RbGeI3 (Pm-3m) by r²SCAN+rVV10 → electron density of states mass 0.64 m_e, effective density of conduction states at 300 K 1.3e+19 per cm³, distance to the next conduction band 0.00 eV, hole mass 0.045 m_e, hole density of states mass 0.039 m_e, effective density of valence states at 300 K 1.9e+17 per cm³
InAl3S4 (P63mc) by MACE-MPA-0+D3(BJ) (machine-learned potential) → formation energy -0.80 eV per atom
NaLaO2 (I41/amd) by r²SCAN+rVV10 → formation energy -2.92 eV per atom
Zr2CO (C2/c) by r2SCAN → elastic constant (C11) 384 GPa, elastic constant (C12) 168 GPa, elastic constant (C13) 101 GPa, elastic constant (C22) 393 GPa, elastic constant (C23) 98.3 GPa, elastic constant (C33) 401 GPa
BaFe2(SeO3)4 (P2/c) by r²SCAN+U → elastic constant (C11) 82.2 GPa, elastic constant (C12) 43.8 GPa, elastic constant (C13) 26.3 GPa, elastic constant (C22) 118 GPa, elastic constant (C23) 28.2 GPa, elastic constant (C33) 94.9 GPa
LiCu3O2 (P2) by MACE-MPA-0+D3(BJ) (machine-learned potential) → lowest optical phonon at the zone centre (negative if imaginary) 55.64 cm⁻¹
AgMnH2Cl8 (C2/m) by HSE06 → sizes of the largest moments within atomic spheres (Mn) 3.14 μB, sizes of the largest moments within atomic spheres (Ag) 0.41 μB, sizes of the largest moments within atomic spheres (Cl) 0.17 μB
MoRh2Zn (P4/mmm) by r2SCAN → resistivity rise at 300 K 0.36 % per K, resistivity at 77 K 1.8 μΩ cm, resistivity of 8nm wire along best of three axes at 300 K 19 μΩ cm, current weighted mean free path at 300 K 8.1 nm, Drude lifetime at 300 K 9.7 fs, electronic thermal conductivity by Wiedemann Franz at 300 K 62 W/(m K)
LiAlI4 (I-4) by r2SCAN → volume 41.1 Å³ per atom
Ca3Ti2O7 (Cmc21), Li on Ca's site, site 8b at 0.19 0.24 0.08, in the growth that favours it most by r²SCAN with HSE06 band edges → formation energy with Fermi level in mid gap 0.85 eV
NbMoNi6 (Pmm2) by r2SCAN → bulk modulus 243 GPa
melilite-type Ca2MgGe2O7 by r2SCAN → nearest neighbours (Ge–O) 1.72 Å, nearest neighbours (Mg–O) 1.92 Å, nearest neighbours (Ca–O) 2.40 Å
Cs2SnAs2O6 (P-3m1) by r2SCAN → volume 18.4 Å³ per atom
MnInF3 (P-1) by r²SCAN+U+rVV10 and HSE06 → electronic permittivity 3.86, ionic permittivity 9.45, refractive index 1.96, birefringence 0.497, reflectance below the gap 0.106, electronic polarisability 9.35 Å³ per formula unit
Zn2STe (P3m1), -2.4% biaxial strain parallel to (11-20) by HSE06 → lattice constant a 4.043 Å, lattice constant c 19.62 Å, density 5.096 g/cm³, mean distance to the nearest neighbour 2.413 Å, shortest distance from S to its first shell of neighbours 2.309 Å, longest distance from S to its first shell of neighbours 2.456 Å
YSc2Zn3 (P4/mmm) by r2SCAN → field gradient Vzz (Y) -3.05 ×10²¹ V/m², field gradient's asymmetry (Y) 0.00, field gradient Vzz (Sc) 0.38 ×10²¹ V/m², field gradient's asymmetry (Sc) 0.00, quadrupole coupling size (Sc) 2.00 MHz, highest NQR line (Sc) 0.428 MHz